DFT results

CsCl-type FeAl was studied in DFT-PBEsol (remark: other calculations of this phase find no net moment), where its net moment per formula unit equals 0.68 μB.
B2 CoAl was studied in r²SCAN0 (remark: in its own antiferromagnetic order), where its total magnetic moment equals 0.00 μB/formula unit.
the Fe-Co-Pt compound Fe5Co3Pt2 (P4/mmm, No. 123) was studied in HISS (remark: another spin order may be lower), where its total magnetic moment per formula unit equals 22.38 μB.
Within DFT-PBEsol, the Mn-Co-Ni compound MnCoNi4 (Pmm2, No. 25) (remark: another spin order may be lower) is found to have a total magnetic moment per formula unit of 6.01 μB.
Within r²SCAN-L, the Ir-Co-Ni compound IrCo5Ni (I4mm, No. 107) (remark: another spin order may be lower) is found to have a total spin moment per formula unit of 9.26 μB.
Within DFT-r2SCAN, the Tm-In-Bi compound Tm5In2Bi2 (Cmce, No. 64) (remark: 4f moments left out; the magnetic order is undecided) is found to have a magnetic moment of 0.74 μB per formula unit.
Within r²SCAN+rVV10, Y2GaTe (yttrium gallium telluride) (Cmcm, No. 63) is found to have a total spin moment of 0.17 μB/formula unit.
Within HISS, MnNi2Ga (P4/mmm) is found to have a total magnetic moment per formula unit of 4.92 μB.
MoCuAl2 (P4/mmm) was studied in DFT-r2SCAN, where its magnetic moment equals 0.00 μB/formula unit.
CoAgNi4Ga2 (I4/mmm) was studied in DFT-r2SCAN (remark: another spin order may be lower), where its magnetic moment equals 2.27 μB per formula unit.
CuTe (P63mc) was studied in r²SCAN+rVV10, where its total magnetic moment per formula unit equals 0.00 μB.
Within DFT-r2SCAN, CaMg4GeSb2 (R-3m, No. 166) is found to have a total magnetic moment of 0.00 μB per formula unit.
MoVS2Se2 (P-6m2, No. 187) was studied in PBE+D3(BJ), where its magnetic moment per formula unit equals 0.8 μB.
NH3F8 (R3m, No. 160) was studied in optB86b-vdW, where its magnetic moment equals 0.00 μB/formula unit.
Within DFT-PBEsol, ScTiN2 (scandium titanium nitride) (R-3m, No. 166) is found to have a net moment of 0.00 μB/formula unit.
the Lu-Pd-Sn compound LuPdSn (P-62m, No. 189) was studied in DFT-r2SCAN, where its net magnetisation equals 0.00 μB per formula unit.
Within r²SCAN+rVV10, Si3O4N2H2 (Cc, No. 9) is found to have a total magnetic moment of 0.00 μB/formula unit.
grossite (CaAl4O7) was studied in DFT-r2SCAN, where its magnetic moment per formula unit equals 0.00 μB.
the Ca-Fe compound Ca4Fe (Pm-3m, No. 221) was studied in HISS (remark: doubtful: the run may have ended in a false, metastable or unconverged electronic or spin state; another spin order may be lower), where its total spin moment equals 1.97 μB per formula unit.
Within r²SCAN+rVV10, Bi2SiTe5 (R-3m, No. 166) is found to have a net moment per formula unit of 0.00 μB.
Within DFT-r2SCAN, GaNb3N6 (Cmc21) is found to have a magnetic moment of 0.00 μB/formula unit.
siderite (FeCO3) (R-3c, No. 167) was studied in DFT-PBEsol (remark: not the ground state), where its magnetic moment per formula unit equals 0.00 μB.
Within r²SCAN+U, CsNiO2 (I-42d) is found to have a net moment of 0.00 μB/formula unit.
CuFeGaRhO5 (P3m1, No. 156) was studied in r²SCAN+U+rVV10, where its magnetic moment equals 0.00 μB/formula unit.